First-principles data

According to r2SCAN+rVV10, a-Ge24P14Te33Se29 (at.%) (remark: a learned potential made the glass) has a volumetric mass density of 4.637 g/cm³, a modulus of elasticity in tension of 19.4 GPa, an average atomic coordination of 2.65, a mean bond length of 2.487 angstrom and a formation energy of -0.0185 eV per atom.
According to r²SCAN, HfInF6 (Fm-3m, no. 225) has a ρ_calc of 4.23 g/cm³.
At the r2SCAN+rVV10 level, a-Si0.51Ca0.49O0.77N0.49 (remark: a learned potential made the glass) shows a density d of 2.95 g/cm³.
According to r²SCAN, LaPdCuP2 (I-4m2) has a ρ_calc of 7.20 g/cm³.
In the lab, V2Mg2O7 (triclinic, P-1) shows a density of 3.26 g/cm³ (from X-ray cell). At the r²SCAN level, V2Mg2O7 (C2/m, no. 12) shows a ρ_calc of 3.299 g/cm³, a mean nearest-neighbour distance of 1.778 angstrom, an a-axis length of 6.334 angstrom, a lattice constant b of 8.622 angstrom, a unit cell dimension c of 4.950 angstrom and an angle β between the conventional lattice vectors a and c of 102.2 deg.
At the r2SCAN+rVV10 level, Ag2CdSnSe3S (Pc) shows a ρ_calc of 5.57 g/cm³, an E_compound − E_competing phases of 8 meV atom⁻¹ and an E_coh of 3.19 eV per atom.
At the r²SCAN level, NaBiW2O8 (I-4) shows a ρ_calc of 7.61 g/cm³, an E_compound − E_competing phases of -11 meV atom⁻¹ and an E_coh of 5.66 eV per atom.
At the r2SCAN+rVV10 level, W2HfO8 (P-3m1, no. 164) shows a ρ_calc of 6.62 g/cm³.
According to r²SCAN, Cu4LiNi7 (Pmm2, no. 25) has a ρ_calc of 8.586 g/cm³, a mean nearest-neighbour distance of 2.438 angstrom, an a-axis length of 2.468 angstrom, a lattice constant b of 7.467 angstrom, a unit cell dimension c of 7.051 angstrom and an average distance from Cu to its 12 nearest neighbors of 2.497 angstrom.
Experiment gives Pb4SeBr6 (Imm2) a density of 6.84 g/cm³ (orthorhombic, experimental, not from X-rays). According to r2SCAN+rVV10, Pb4SeBr6 (Imm2, no. 44) has a ρ_calc of 6.84 g/cm³.
According to a learned potential, amorphous As29Ge18Ga9S35.2Te8.8 has a volumetric mass density of 3.978 g/cm³, a number density of 37.670 atoms/nm³ and an average coordination number Z of 2.902.
According to GGA-PBEsol, PbSi2 (P3m1, no. 156) has a ρ_calc of 5.622 g/cm³, a mean nearest-neighbour distance of 2.467 angstrom, an a-axis length of 4.174 angstrom, a unit cell dimension c of 20.63 angstrom and an average nearest-neighbor distance at the 4-coordinate Pb site of 2.664 angstrom.
At the GGA-PBEsol level, AlFeTi (I4mm, no. 107) shows a ρ_calc of 5.425 g/cm³, a mean nearest-neighbour distance of 2.489 angstrom, an a-axis length of 2.943 angstrom, a unit cell dimension c of 9.236 angstrom and an average nearest-neighbor distance at the 12-coordinate Ti site of 2.722 angstrom.
At the r²SCAN level, AuCu3O4 (P-6m2, no. 187) shows a ρ_calc of 8.37 g/cm³, an E_compound − E_competing phases of 63 meV atom⁻¹, an E_coh of 3.87 eV per atom and a DOS at EF of 0.18 per eV per atom.
According to r²SCAN, Sn2TlKO3 (R3, no. 146) has a ρ_calc of 5.45 g/cm³ and an E_coh of 3.88 eV per atom.
According to r²SCAN, Ti8ON7 (Fm-3m, no. 225) has a ρ_calc of 5.41 g/cm³, an E_compound − E_competing phases of 2 meV atom⁻¹, an E_coh of 6.66 eV per atom and a DOS at EF of 0.39 per eV per atom.
According to r²SCAN, HfNiF6 (R-3, no. 148) has a ρ_calc of 5.19 g/cm³, an E_compound − E_competing phases of 16 meV atom⁻¹ and an E_coh of 5.41 eV per atom.
At the r²SCAN level, Sc5O4N (R-3m, no. 166) shows a ρ_calc of 4.55 g/cm³, an E_compound − E_competing phases of 60 meV atom⁻¹, an E_coh of 6.60 eV per atom and a DOS at EF of 0.38 per eV per atom.
According to r²SCAN, Cu2V (Immm, no. 71) has a ρ_calc of 8.210 g/cm³, a mean nearest-neighbour distance of 2.455 angstrom, an a-axis length of 2.455 angstrom, a lattice constant b of 3.877 angstrom, a unit cell dimension c of 7.566 angstrom and an average nearest-neighbor distance at the 12-coordinate Cu site of 2.574 angstrom.
According to r²SCAN, Nb2MnB4 (Immm) has a ρ_calc of 6.68 g/cm³, an E_compound − E_competing phases of 157 meV atom⁻¹, an E_coh of 6.40 eV per atom and a DOS at EF of 0.26 per eV per atom.
In the lab, CsBr (CsCl type, Pm-3m) shows a density of 4.44 g/cm³ (293 K). According to r²SCAN, CsBr (P6_3/mmc, no. 194) (hexagonal wurtzite as starting point) has a ρ_calc of 2.907 g/cm³, a mean nearest-neighbour distance of 3.589 angstrom, an a-axis length of 6.217 angstrom, a unit cell dimension c of 7.265 angstrom and a minimum Cs–neighbor distance d_min of 3.589 angstrom.
Experiment gives MgPdF6 (R-3) a density of 4.21 g/cm³ (LiSbF6 type, X-ray). At the DFT-LDA level, MgPdF6 (R-3) shows a ρ_calc of 4.54 g/cm³ and an E_compound − E_competing phases of -65 meV atom⁻¹.
According to r2SCAN+rVV10, Cu5YS4 (P2_1/c, no. 14) has a ρ_calc of 5.36 g/cm³, an E_compound − E_competing phases of 49 meV atom⁻¹ and an E_coh of 4.47 eV per atom.
At the r²SCAN level, Fe66Si10B24 amorphous alloy (at.%) (remark: a learned potential made the glass) shows a volumetric mass density of 6.859 g/cm³, an average atomic coordination of 11.815, a mean bond length of 2.433 angstrom and a formation energy of -0.045 eV per atom.
According to r²SCAN, Zr59Al15Si26 amorphous alloy (at.%) (remark: a learned potential made the glass) has a volumetric mass density of 5.506 g/cm³ and a formation energy of -0.522 eV per atom.
According to r²SCAN, PbZn2S3 (P-3m1, no. 164) has a ρ_calc of 6.238 g/cm³, a mean nearest-neighbour distance of 2.618 angstrom, an a-axis length of 3.750 angstrom, a unit cell dimension c of 9.489 angstrom and an average nearest-neighbor distance at the 6-coordinate Zn site of 2.571 angstrom.
When RuS2 (Pa-3) is measured, the cohesive energy is 4.88 eV per atom. When RuS2 (laurite, Pa-3) is measured, the density is 6.211 g/cm³ (calculated from X-ray cell). According to r2SCAN+rVV10, RuS2 (Pnnm, no. 58) has a ρ_calc of 6.00 g/cm³ and an E_coh of 4.98 eV per atom.
At the r2SCAN+rVV10 level, AlCuSc2 (P4/mmm, no. 123) shows a ρ_calc of 4.14 g/cm³, an E_coh of 4.45 eV per atom and a DOS at EF of 0.623 per eV per atom.
At the r2SCAN+U level, Mo6ScSm7O30 (R-3, no. 148) shows a ρ_calc of 6.56 g/cm³ and an E_compound − E_competing phases of 24 meV atom⁻¹.
At the r²SCAN level, ordered Hg0.25Mg0.75Se0.75Te0.25 (P3m1, no. 156) shows a ρ_calc of 4.630 g/cm³, a mean nearest-neighbour distance of 2.627 angstrom, an a-axis length of 4.342 angstrom, a unit cell dimension c of 14.02 angstrom and an average nearest-neighbor distance at the 4-coordinate Mg site of 2.622 angstrom.
At the r2SCAN+rVV10 level, TaSrRb2O3N (Pc, no. 7) shows a ρ_calc of 6.18 g/cm³ and an E_coh of 5.35 eV per atom.
According to r2SCAN+U, AgPb2Zn2V3O12 (I41/acd) has a ρ_calc of 6.40 g/cm³ and an E_compound − E_competing phases of 3 meV atom⁻¹.